{"compound": "Cu3Ti2", "space_group": "No. 139", "method": "r²SCAN", "remark": "other calculations of this phase find no net moment", "magnetic moment [μB/formula unit]": 1.38}
{"compound": "Sr6P3O2", "space_group": "No. 139", "method": "r2SCAN+rVV10", "magnetic moment [μB/formula unit]": 0.00}
{"compound": "HfBBi", "space_group": "P-3m1", "method": "r2SCAN+D4", "magnetic moment [μB/formula unit]": 0.00}
{"compound": "GaNi4Pt4", "space_group": "No. 139", "method": "HSE", "magnetic moment [μB/formula unit]": 4.11}
{"compound": "Co3HfSc2", "space_group": "No. 123", "method": "GGA-PBEsol", "magnetic moment [μB/formula unit]": 1.13}
{"compound": "wurtz-stannite GaCd2AgS4", "method": "r²SCAN", "magnetic moment [μB/formula unit]": 0.00}
{"compound": "FeIrSrB2", "space_group": "No. 119", "method": "HSE", "remark": "another spin order may be lower", "magnetic moment [μB/formula unit]": 2.39}
{"compound": "K2SeS4", "space_group": "No. 5", "method": "r2SCAN+rVV10", "magnetic moment [μB/formula unit]": 0.00}